Simulation summary

compound	symmetry	method	result
perovskite zinc metagermanate	Pnma, #62	HSE06	net magnetic moment 0.00 μB per atom
Sr2Au3Ga	Pmm2, #25	HSE06	density of states within about 0.4 eV of the Fermi level 0.455 states/eV per atom
ordered MgTe0.5Se0.5	R3m, #160	r2SCAN+rVV10	bulk modulus 43 GPa
NdAlGe	I4_1md, #109	LAK	volume 22.9 Å³ per atom
Hf2Mo3Cr	R-3m, #166	MACE-MPA-0 (machine-learned potential)	volume 17.2 Å³ per atom
Sr3Ag8In3	Immm, #71	r2SCAN	states at the Fermi level per eV per atom of its element (Sr 4d) 0.60; states at the Fermi level per eV per atom of its element (Ag 4d) 0.042; states at the Fermi level per eV per atom of its element (In 5s) 0.070; states at the Fermi level per eV per atom of its element (In 5p) 0.73
NH4VBP2O8(OH)	P21/c	r2SCAN+U	mean spins with what they induce (V) 2 μB
InGaAs (In content 87.5%)/AlAsSb (Sb content 37.5%) interface, coherently strained to (001)-oriented In0.375Al0.625As	-	HSE06 + spin-orbit coupling	electron barrier from the first layer into the second 0.974 eV; hole barrier from the first layer into the second 0.205 eV; theoretical first layer's gap 0.376 eV; theoretical second layer's gap 1.55 eV